* C12H13BrO3 (No. 4): r²SCAN+rVV10 elastic stiffness C46 3.5 GPa
* Cu2ZnHfS4 (No. 121): r2SCAN meta-GGA elastic stiffness C11 102 GPa, elastic stiffness C12 77.6 GPa, elastic stiffness C13 68.3 GPa, elastic stiffness C33 97.5 GPa, elastic stiffness C44 25.4 GPa, elastic stiffness C66 33.2 GPa
* SrErCuS3 (No. 63): r2SCAN meta-GGA elastic stiffness C11 147 GPa, elastic stiffness C12 39.6 GPa, elastic stiffness C13 26.3 GPa, elastic stiffness C22 95.9 GPa, elastic stiffness C23 34.3 GPa, elastic stiffness C33 123 GPa
* Y2ScN3 (No. 164): r2SCAN meta-GGA elastic stiffness C11 357 GPa, elastic stiffness C12 95.2 GPa, elastic stiffness C13 86.7 GPa, elastic stiffness C33 374 GPa, elastic stiffness C44 134 GPa, elastic stiffness C14 -9.6 GPa
* WCrIr2 (No. 25): r2SCAN meta-GGA elastic stiffness C11 612 GPa, elastic stiffness C12 145 GPa, elastic stiffness C13 159 GPa, elastic stiffness C22 543 GPa, elastic stiffness C23 181 GPa, elastic stiffness C33 539 GPa
* CaRhIn4 (No. 51): r2SCAN meta-GGA elastic stiffness C44 45.7 GPa, elastic stiffness C55 41.7 GPa, elastic stiffness C66 47.0 GPa
* ordered Hg0.2Cd0.8O (No. 12): r2SCAN meta-GGA elastic stiffness C11 205 GPa, elastic stiffness C12 112 GPa, elastic stiffness C13 119 GPa, elastic stiffness C22 202 GPa, elastic stiffness C23 119 GPa, elastic stiffness C33 203 GPa
* Pd8CuSi2 (No. 12): r2SCAN meta-GGA elastic stiffness C11 189 GPa, elastic stiffness C12 146 GPa, elastic stiffness C13 130 GPa, elastic stiffness C22 235 GPa, elastic stiffness C23 167 GPa, elastic stiffness C33 210 GPa
* ordered Y2Mg0.5Zn0.5Ru (No. 166): r2SCAN meta-GGA elastic stiffness C11 123 GPa, elastic stiffness C12 65.7 GPa, elastic stiffness C13 65.8 GPa, elastic stiffness C33 121 GPa, elastic stiffness C44 29.3 GPa, elastic stiffness C14 -0.3 GPa
* Ni2Pd3O8 (No. 12): r²SCAN+U elastic stiffness C46 -7.5 GPa
* C12H16Br2CuN4O2 (No. 2): r²SCAN+rVV10 elastic stiffness C45 0.6 GPa, elastic stiffness C46 2.1 GPa, elastic stiffness C56 -0.5 GPa
* MnAsS4 (No. 12): r²SCAN+rVV10 elastic stiffness C46 -8.2 GPa
* Cu2MgSiTe3S (Cm): r²SCAN+rVV10 and r²SCAN elastic stiffness C46 -1.6 GPa
* MnCo5 (No. 65): r2SCAN meta-GGA elastic stiffness C44 129 GPa, elastic stiffness C55 108 GPa, elastic stiffness C66 127 GPa
* RbLi2ScBr6 (R-3): r²SCAN+rVV10 elastic stiffness C11 36.1 GPa, elastic stiffness C12 11.0 GPa, elastic stiffness C13 7.2 GPa, elastic stiffness C33 21.1 GPa, elastic stiffness C44 5.5 GPa, elastic stiffness C14 -1.2 GPa
* LaCoRhGa2 (No. 11): r2SCAN meta-GGA elastic stiffness C46 -4.0 GPa
* KCeSiS4 (No. 4): r²SCAN+rVV10 and HSE06 elastic stiffness C44 11.3 GPa, elastic stiffness C55 15.3 GPa, elastic stiffness C66 14.8 GPa, elastic stiffness C15 -10.7 GPa, elastic stiffness C25 1.0 GPa, elastic stiffness C35 0.3 GPa
* Li2MgMn3O8 (No. 212): r²SCAN+U elastic stiffness C11 210 GPa, elastic stiffness C12 93.8 GPa, elastic stiffness C44 96.1 GPa
* Ca3Zn2Si2 (No. 12): r2SCAN meta-GGA elastic stiffness C44 40.0 GPa, elastic stiffness C55 32.1 GPa, elastic stiffness C66 36.8 GPa, elastic stiffness C15 16.7 GPa, elastic stiffness C25 -5.2 GPa, elastic stiffness C35 21.7 GPa
* PbBi4Te7 (No. 164): r²SCAN+rVV10 elastic stiffness C11 71.0 GPa, elastic stiffness C12 18.9 GPa, elastic stiffness C13 20.3 GPa, elastic stiffness C33 35.1 GPa, elastic stiffness C44 22.9 GPa, elastic stiffness C14 11.8 GPa
* La8Ag2Al (No. 12): r2SCAN meta-GGA elastic stiffness C44 22.5 GPa, elastic stiffness C55 9.5 GPa, elastic stiffness C66 19.1 GPa, elastic stiffness C15 -2.0 GPa, elastic stiffness C25 -5.2 GPa, elastic stiffness C35 1.4 GPa
* TiV3Se8 (R-3m): r²SCAN+rVV10 elastic stiffness C11 112 GPa, elastic stiffness C12 34.9 GPa, elastic stiffness C13 12.9 GPa, elastic stiffness C33 43.5 GPa, elastic stiffness C44 8.1 GPa, elastic stiffness C14 0.4 GPa
* fcc terbium(III) hydride: r2SCAN meta-GGA elastic stiffness C11 103 GPa, elastic stiffness C12 101 GPa, elastic stiffness C44 104 GPa
* KHSO5·H2O (No. 15): r²SCAN+rVV10 elastic stiffness C46 -2.5 GPa
* Na2Hg(CO3)2 (No. 148): r2SCAN meta-GGA elastic stiffness C11 105 GPa, elastic stiffness C12 57.6 GPa, elastic stiffness C13 40.3 GPa, elastic stiffness C33 91.2 GPa, elastic stiffness C44 7.1 GPa, elastic stiffness C14 0.2 GPa
* TiRhPtCu (No. 47): r2SCAN meta-GGA elastic stiffness C44 135 GPa, elastic stiffness C55 127 GPa, elastic stiffness C66 126 GPa
* ordered Sr0.5Ca0.5LaSe2 (No. 10): r²SCAN+rVV10 elastic stiffness C11 107 GPa, elastic stiffness C12 31.4 GPa, elastic stiffness C13 46.8 GPa, elastic stiffness C22 106 GPa, elastic stiffness C23 46.9 GPa, elastic stiffness C33 90.8 GPa
* Zr3Zn2Al4 (No. 12): r2SCAN meta-GGA elastic stiffness C11 246 GPa, elastic stiffness C12 63.4 GPa, elastic stiffness C13 36.3 GPa, elastic stiffness C22 235 GPa, elastic stiffness C23 65.8 GPa, elastic stiffness C33 238 GPa
* C12H24CaCl2N6O7 (No. 5): r²SCAN+rVV10 elastic stiffness C46 -2.6 GPa
* Ca5Sn4 (No. 12): r2SCAN meta-GGA elastic stiffness C44 30.7 GPa, elastic stiffness C55 30.1 GPa, elastic stiffness C66 27.9 GPa, elastic stiffness C15 -4.3 GPa, elastic stiffness C25 2.9 GPa, elastic stiffness C35 -11.6 GPa
* Ta6Nb2Au (No. 12): r2SCAN meta-GGA elastic stiffness C46 -8.6 GPa
* La2MnSi2 (No. 12): r2SCAN meta-GGA elastic stiffness C11 89.8 GPa, elastic stiffness C12 49.3 GPa, elastic stiffness C13 33.8 GPa, elastic stiffness C22 142 GPa, elastic stiffness C23 31.0 GPa, elastic stiffness C33 137 GPa